Computed values

r²SCAN gives NaYSiO4 (sodium yttrium orthosilicate) [Pnma] (at 300 K) a Λ_median of heat-carrying phonons of 27 nm, a median velocity of the phonons responsible for heat conduction of 3.4 km/s and a median phonon lifetime (heat-carrying modes) of 7.6 ps.

optB86b-vdW gives the (10-10) face of Hf1 Mg1 Sn2 [R-3m] (5.7 Å film) a work function Φ of 3.96 eV.

r²SCAN gives In4 Pd1 Pt1 Sr2 [Amm2] a hyperbolic bandwidth of 0.00 eV and a mean imaginary part of the interband dielectric function from 800 to 2500 nm of 29.

r²SCAN gives Hf5 In6 Ti1 [Immm] a DOS at EF of 0.59 per eV per atom.

r²SCAN gives Mg3 Ni6 Si5 [Pmmn] a first-neighbor distance r(Ni–Si) of 2.28 Å and a first-neighbor distance r(Mg–Ni) of 2.61 Å.

HSE12s predicts that O3-LiMoO2 (at 4 GPa) has a N(E) within ~0.2 eV of EF of 0.185 states/eV per atom and a Fermi velocity averaged over the Fermi surface of 8.256 10⁵ m/s.

SevenNet-l3i5 (machine-learned potential) predicts that Al2 As1 Ga3 N4 [Cm] has a K0 of 125 GPa.

r²SCAN predicts that Cl1 Nd3 O8 Si2 [C2/c] has an electron DOS mass mde of 1.3 m0, an effective density of states in the conduction band at 300 K of 3.6e+19 cm^-3, an energy separation to the next conduction band of 0.13 eV, a hole eff. mass of 4.5 m0, a mdh* of 6.5 m0 and an effective DOS Nv (T = 300 K) of 4.1e+20 cm^-3.

r2SCAN+rVV10 predicts that Cd4Te3Se [P-43m] has a mean on-site force constant Φii of Cd of 79 N/m, a mean on-site force constant Φii of Te of 108 N/m and a mean on-site force constant Φii of Se of 105 N/m.

r2SCAN+U predicts that NaCo2F6 [C2/m] has an atomic volume of 12.6 A^3/atom.

r2SCAN+rVV10 gives Cmcm Pd3Te2(110) on an Im-3m W(110) substrate, coincidence cell 2 a work of separation per unit area of 3.74 J/m2, a shortest distance across the interface of 2.62 Å and a CPD of -0.0314 eV.

r²SCAN gives Al9 Pt2 Y1 [I4_1/amd] a theoretical band-gap energy (incl. SOC) of 0.00 eV.

r2SCAN+SOC gives positive charge carriers (holes) in Ba2 O8 Pt3 [C2/m] (remark: The undoped crystal's own electrons and holes change the coefficient by 10 μV/K or more up to 10¹⁸ per cm³ at 900 K, and the second set's often at heavier doping and lower temperature too. Those values hang on the gap, and on giving electrons and holes the same relaxation time. r2SCAN usually makes a gap too narrow. HSE06 gives these bands a gap of 2.56 eV) a thermopower at 300 K for a doping level of 1e+18 cm⁻³ of 628 μV/K, a thermopower at 300 K for a doping level of 1e+19 cm⁻³ of 430 μV/K, a thermopower at 300 K for a doping level of 1e+20 cm⁻³ of 235 μV/K and a thermopower at 300 K for a doping level of 1e+21 cm⁻³ of 73 μV/K.

r2SCAN+rVV10 predicts that Te5 V1 [Cmcm] has a magnetization M of 0.00 μB per atom.

r2SCAN+rVV10 predicts that Cu2 Te3 Zr1 [P2_1/m] has an imaginary part of the dielectric constant due to interband transitions at 0.5 eV of 8.2, an imaginary part of the dielectric constant due to interband transitions at 0.75 eV of 7.6, an imaginary part of the dielectric constant due to interband transitions at 1 eV of 3.5, an imaginary part of the dielectric constant due to interband transitions at 1.25 eV of 3.9, an imaginary part of the dielectric constant due to interband transitions at 1.5 eV of 5.0 and an imaginary part of the dielectric constant due to interband transitions at 2 eV of 9.2.

r²SCAN predicts that Sc2 Si4 Ti3 [P2_1/c] has a K0 of 129 GPa.

HSE predicts that Ag1 F5 H4 [I4_1/a] has a theoretical band gap of 5.13 eV.

r2SCAN+rVV10 with HSE06 band edges predicts that O at the Cl position (OCl) in antifluorite potassium chloroplatinate [Fm-3m] (in equilibrium with the phases into which the crystal would decompose) has an E_f(q = 0, EF = E_VBM) of 1.73 eV and an E_f(q = -1, EF = E_VBM) of 4.57 eV.

r²SCAN gives Mg2CoNiAs2 [Ibam] a bulk resistivity times mean free path along the axis where the product is largest of 37.9 ×10⁻¹⁶ Ω m².

r2SCAN+SOC predicts that Ge2 Hf1 Mo1 [Imm2] has an atomic volume of 18.1 A^3/atom.

LDA predicts that NiAg6Zn [P4/mmm] (remark: doubtful: it includes the strain energy of another functional's geometry) has an enthalpy of formation of 0.10 eV per atom.

r²SCAN gives Ag2 P1 Se4 [Cmcm] an Ag 4d PDOS per atom integrated over occupied states of 9.8, a barycentre of the filled part of the Ag 4d band referenced to the Fermi energy of -3.62 eV, a P 3p PDOS per atom integrated over occupied states of 3.0, a Se 4p PDOS per atom integrated over occupied states of 4.5 and a barycentre of the filled part of the Se 4p band referenced to the Fermi energy of -2.62 eV.

r²SCAN gives LaGaOS2 [Pbcm] a first-neighbor distance r(Ga–O) of 1.89 Å, a first-neighbor distance r(Ga–S) of 2.21 Å and a first-neighbor distance r(La–O) of 2.52 Å.

r²SCAN predicts that Mg1 Se2 Zn1 [Pmn2_1] has a hydrogenic donor ionization energy ED of 40.4 meV, an effective donor Bohr radius aD of 22.2 Å and a static permittivity εs in the screened Coulomb potential of a point charge of 8.0.